Calculated properties

PBEsol+DMFT predicts that the CoPdP(100) surface (P4/nmm, tetragonal) (5.3 Å thick layer) has a Sommerfeld coefficient γ of 4.503 mJ/(mol K²).
PBEsol+DMFT gives HfVSe3Te (P3m1, trigonal) (cell parameters taken from HfSnSe3Te) a Sommerfeld coefficient γ of 94.32 mJ/(mol K²).
PBEsol+DMFT predicts that CoIr3 (Pm-3m, cubic) has a Sommerfeld coefficient γ of 17.528 mJ/(mol K²).
PBEsol+DMFT predicts that CuCo2Ni2 (C2/m, monoclinic) has a Sommerfeld coefficient γ of 68.30 mJ/(mol K²).
PBEsol+DMFT gives Mn2AlB2 MAB phase (Cmmm) a Sommerfeld coefficient γ of 17.380 mJ/(mol K²).
PBEsol+DMFT predicts that VRhSb (F-43m, cubic) (pressurized to 7.5 GPa) has a Sommerfeld coefficient γ of 25.131 mJ/(mol K²).
PBEsol+DMFT gives VP2S6 (R3, rhombohedral) a Sommerfeld coefficient γ of 66.771 mJ/(mol K²).
PBEsol+DMFT gives Co4GaAl2Sn (Pmmm, orthorhombic) a Sommerfeld coefficient γ of 34.064 mJ/(mol K²).